First-principles data

1. La4P3 [I-43d]: r2SCAN+rVV10 Re(ε) at 633 nm 1.8, imaginary part of the relative permittivity at 633 nm 8.4
2. Nb4Rh [Fmmm]: r²SCAN Re(ε) at 633 nm -10, imaginary part of the relative permittivity at 633 nm 21
3. Sr2CaPd [Cmcm]: r²SCAN Re(ε) at 633 nm -7.4, imaginary part of the relative permittivity at 633 nm 6.6
4. SrCa3Rh [Pm-3m]: r²SCAN Re(ε) at 633 nm -4.6, imaginary part of the relative permittivity at 633 nm 9.5
5. Hf2Pd3Au [P4mm]: r²SCAN Re(ε) at 633 nm 7.1, imaginary part of the relative permittivity at 633 nm 7.2
6. Y2NiSi3 [Fmmm]: r²SCAN Re(ε) at 633 nm 4.0, imaginary part of the relative permittivity at 633 nm 19
7. Y2HfAlN [P4/mmm]: r²SCAN Re(ε) at 633 nm 5.5, imaginary part of the relative permittivity at 633 nm 25
8. Ti3RhC [Cmcm]: r²SCAN Re(ε) at 633 nm -0.57, imaginary part of the relative permittivity at 633 nm 22
9. BaCu2Sb2 [I4/mmm]: r²SCAN Re(ε) at 633 nm 2.4, imaginary part of the relative permittivity at 633 nm 15
10. ordered ScSe0.5S0.5 [R3m]: r²SCAN Re(ε) at 633 nm -5.5, imaginary part of the relative permittivity at 633 nm 8.7
11. La4AuSeS2 [P2/m]: r2SCAN+rVV10 Re(ε) at 633 nm -3.7, imaginary part of the relative permittivity at 633 nm 4.8
12. Ca5GeSi2 [I4/mcm]: r²SCAN Re(ε) at 633 nm 15, imaginary part of the relative permittivity at 633 nm 12
13. Ni7Ge4 [Imm2]: r²SCAN Re(ε) at 633 nm -3.5, imaginary part of the relative permittivity at 633 nm 14
14. Mg4PdAl [I422]: r²SCAN Re(ε) at 633 nm -19, imaginary part of the relative permittivity at 633 nm 16
15. NiCu5Zn6 [Cmmm]: r²SCAN Re(ε) at 633 nm -12, imaginary part of the relative permittivity at 633 nm 7.4
16. Hf3AuC [Pm-3m]: r²SCAN Re(ε) at 633 nm 11, imaginary part of the relative permittivity at 633 nm 13
17. La2RhAl [Amm2]: r²SCAN Re(ε) at 633 nm -9.2, imaginary part of the relative permittivity at 633 nm 22
18. CoAuSe2 [P21/m]: r²SCAN Re(ε) at 633 nm 16, imaginary part of the relative permittivity at 633 nm 16
19. YPd14Sn [P4/mmm]: r²SCAN Re(ε) at 633 nm -8.8, imaginary part of the relative permittivity at 633 nm 18
20. Mg7Ga [P-6m2]: r²SCAN Re(ε) at 633 nm -35, imaginary part of the relative permittivity at 633 nm 15
21. Rh2CuZn [Cm]: r²SCAN Re(ε) at 633 nm -2.8, imaginary part of the relative permittivity at 633 nm 28
22. Nd7Pt3 [P63mc]: r²SCAN Re(ε) at 633 nm -6.4, imaginary part of the relative permittivity at 633 nm 18
23. Sc2AgAu [P4/mmm]: r²SCAN Re(ε) at 633 nm -2.9, imaginary part of the relative permittivity at 633 nm 6.1
24. LaGa2Al3 [C2/m]: r²SCAN Re(ε) at 633 nm -9.7, imaginary part of the relative permittivity at 633 nm 29